1. Cs2AgAsCl6 (Amm2): r²SCAN+rVV10 unit-cell volume 581.4 Å³, number of atoms in the cell 20
2. tetragonal Ge3 Sn1 (P-4m2, #115): PBE volume of the conventional unit cell (4 atoms) 107.5 Å³
3. Ba3SiBr2 (C2/m): r²SCAN+rVV10 conventional cell volume (Z = 4) 934.8 Å³
4. rock-salt cadmium sulfide (Fm-3m, #225): PBEsol volume of the unit cell (8 atoms) 156.7 Å³
5. SrCa(O2)2 (C2/m): r2SCAN unit cell volume 155.5 Å³, number of atoms in the cell 12
6. Ti3MoAl2 (P-3m1): r2SCAN unit cell volume 95.72 Å³, number of formula units Z 1
7. monoclinic Co1 Ge4 Ni2 Ru1 (Pm, #6): r2SCAN cell volume V 217.6 Å³, number of formula units Z 2
8. Rb2KGe3Cl9 (P21/m): r²SCAN+rVV10 unit cell volume 867.9 Å³, number of formula units Z 2, volume per atom 28.93 Å³
9. trigonal C1 N1 Ta4 (P312, #149): PBEsol cell volume 240.4 Å³, number of formula units Z 3
10. cubic indium niobate (InNbO$_{4}$) (F-43m, #216): r²SCAN+D3(BJ) unit cell volume 703.7 Å³, number of atoms in the cell 24
11. wurtzite lithium chloride: PBE cell volume V 84.84 Å³, number of formula units Z 2, volume per atom 21.21 Å³
12. monoclinic In2 Na2 S1 Se3 (C2, #5): r²SCAN+rVV10 unit cell volume 454.6 Å³, number of formula units Z 2
13. GdAlO3 (R-3c): rigid-ion Morse (force field) volume of the conventional unit cell (hexagonal axes) 322.2 Å³, number of formula units Z 6, volume per atom 10.74 Å³
14. orthorhombic Ge1 Pb1 Si4 (Imm2, #44): PET-MAD-S 1.6 (machine-learned potential) conventional cell volume (Z = 2) 283.8 Å³, volume per atom 23.65 Å³
15. As2SeTe2 (C2/m): PBE+D3(BJ) unit cell volume 511.7 Å³, number of atoms in the cell 20
16. orthorhombic N2 P1 Ti4 (Cmcm, #63): r2SCAN unit-cell volume 330.7 Å³, number of formula units Z 4
17. SnCoH3 (Cmcm): MACE-MPA-0 (machine-learned potential) unit cell volume 237.3 Å³, number of atoms in the cell 20, volume per atom 11.87 Å³
18. monoclinic Ir1 La2 Ni1 (Cm, #8): PBEsol unit cell volume 213.8 Å³, number of formula units Z 2
19. trigonal Hf2 Mn6 Si1 Ti2 V1 (P-3m1, #164): r2SCAN unit cell volume (Z = 1) 175.9 Å³, volume per atom 14.66 Å³
20. D022 titanium trialuminide (I4/mmm, #139): PBEsol unit cell volume (Z = 2) 124.6 Å³
21. 4H-gold: PBEsol unit cell volume (4 atoms) 68.02 Å³
22. Ti3Fe (Immm): PBEsol conventional cell volume (Z = 2) 115.0 Å³
23. trigonal Mg1 Se3 Te3 Zn5 (P3m1, #156): PBE+U cell volume 320.4 Å³, number of atoms in the cell 12
24. tetragonal lead titanate (P4mm, #99): r2SCAN unit cell volume (5 atoms) 64.55 Å³
25. rhombohedral Co5 Mn2 Pd1 (R3m, #160): SevenNet-l3i5 (machine-learned potential) volume of the unit cell (hexagonal axes) 276.8 Å³, number of formula units Z 3, volume per atom 11.53 Å³
26. rhombohedral B1 Hf2 (R3m, #160): SevenNet-l3i5 (machine-learned potential) unit-cell volume (hexagonal axes, 18 atoms) 294.7 Å³
27. monoclinic Al2 Ga1 In1 P4 (Cm, #8): PBE cell volume 354.0 Å³, number of formula units Z 2
28. monoclinic S6 Se1 Te1 W4 (Pm, #6): r²SCAN+D3(BJ) unit cell volume 230.9 Å³, number of atoms in the cell 12, volume per atom 19.24 Å³
29. orthorhombic Al3 Au2 Mg1 (Pmc2$_{1}$, #26): r2SCAN conventional cell volume (12 atoms) 208.3 Å³
30. Y2Cu2O5 (Pna21): r²SCAN+U unit cell volume (36 atoms) 472.0 Å³
31. GaAl3As2BiSb (Cm): PBEsol0 unit cell volume (16 atoms) 414.3 Å³
32. trigonal Bi2 Se1 (P-3m1, #164): r²SCAN+rVV10 cell volume (9 atoms) 285.6 Å³